Computed values

Q: What does r2SCAN+rVV10 give for molybdenum dinitride (MoN<sub>2</sub>) (P6<sub>3</sub>/mmc, no. 194)?
A: The density is 7.31 g/cm3 and the cohesive energy is 5.69 eV per atom.

Task: estimate the DSH result for the W<sub>Mg</sub> defect in cubic dimagnesium silicide (1 in every 32 substituted) (remark: doubtful: the moment doesn't fit the electron count, so bands are partly filled on this k-mesh).
Answer: calculated HOMO-LUMO gap 0.000 eV, total spin magnetic moment of the cell 0.750 μ_B and largest local magnetic moment (spin contribution) 0.725 μ_B

Q: What does DFT-PBEsol give for PtAl<sub>6</sub>Ge<sub>2</sub> (P-62m, no. 189)?
A: The compression modulus is 95 GPa.

Q: What does r2SCAN + spin-orbit coupling give for conduction-band electrons in BeZnGe<sub>2</sub>As<sub>4</sub> (I-42m, no. 121) (remark: The undoped crystal's own electrons and holes change the coefficient by 10 μV/K or more up to 10¹⁸ per cm³ at 300 K, up to 10¹⁹ at 600 K and up to 10¹⁹ at 900 K, and the second set's often at heavier doping and lower temperature too. Those values hang on the gap, and on giving electrons and holes the same relaxation time. r2SCAN can close a real gap. HSE06 gives these bands a gap of 0.37 eV)?
A: The Seebeck coefficient α for a doping density of 1e+18/cm³ at 900 K is -53 μV/K, the Seebeck coefficient α for a doping density of 1e+19/cm³ at 900 K is -81 μV/K and the Seebeck coefficient α for a doping density of 1e+20/cm³ at 900 K is -111 μV/K.

Q: What does DFT-r2SCAN give for Zn<sub>4</sub>B<sub>6</sub>O<sub>12</sub>Te (I-43m, no. 217)?
A: The Zn-site V<sub>zz</sub> is -0.56 ×10²¹ V/m², the η<sub>Q</sub>(Zn) is 0.00, the size of the Zn NMR quadrupolar coupling C<sub>Q</sub> is 1.65 MHz, the highest nuclear quadrupole resonance frequency of zinc is 0.495 MHz, the B-site V<sub>zz</sub> is -0.138 ×10²¹ V/m² and the η<sub>Q</sub>(B) is 0.00.

Q: What does DFT-r2SCAN give for TaMoIr<sub>2</sub> (I4/mmm, no. 139)?
A: The occupation n_5d per Ta atom is 3.9, the DOS-weighted average of E − E<sub>F</sub> over occupied Ta 5d states is -2.91 eV, the occupation n_4d per Mo atom is 5.2, the DOS-weighted average of E − E<sub>F</sub> over occupied Mo 4d states is -2.78 eV, the occupation n_5d per Ir atom is 7.9 and the DOS-weighted average of E − E<sub>F</sub> over occupied Ir 5d states is -3.35 eV.

Task: estimate the DFT-r2SCAN result for the V<sub>C</sub><sup>0</sup> defect in γ-molybdenum monocarbide (P-6m2, no. 187) (under carbon-rich conditions).
Answer: formation energy of the unrelaxed defect 2.15 eV and total moment difference (final − initial) 0.0 μ_B

Q: What does DFT-r2SCAN give for SrCaMoO5 (P21/c)?
A: The density is 3.90 g/cm3, the energy above the lowest-energy combination of other phases is 104 meV atom⁻¹ and the cohesive energy is 5.74 eV per atom.

Q: What does DFT-r2SCAN give for Na<sub>2</sub>TmWO<sub>4</sub>(PO<sub>4</sub>) (Ibca, no. 73)?
A: The m<sub>e</sub>* is 4.00 m₀.

Q: What does DFT-r2SCAN give for YbMoO<sub>4</sub>Cl (P-1, no. 2) (for T = 300 K)?
A: The cubic anharmonic force as a percentage of the harmonic force at classical thermal displacements is 14, the four-phonon percentage of the total scattering rate of heat-carrying phonons is 16 and the coherences' conductivity κ<sub>C</sub> as a percentage of total lattice thermal conductivity is 10.

Task: estimate the DFT-r2SCAN result for HgZn(SeCN)4 (I-4).
Answer: average Bader volume of Hg 25.8 Å^3, average Bader volume of Zn 11.4 Å^3, average Bader volume of C 11.9 Å^3, average Bader volume of N 21.1 Å^3 and average Bader volume of Se 34.9 Å^3

Q: What does r2SCAN+U give for Nd<sub>2</sub>ScCrO<sub>6</sub> (P2<sub>1</sub>/c, no. 14)?
A: The occupation n_5d per Nd atom is 1.2, the occupied Nd 5d band center relative to the valence band maximum is -3.43 eV, the occupation n_3d per Sc atom is 1.2, the occupied Sc 3d band center relative to the valence band maximum is -3.47 eV, the occupation n_3d per Cr atom is 4.1 and the occupied Cr 3d band center relative to the valence band maximum is -2.08 eV.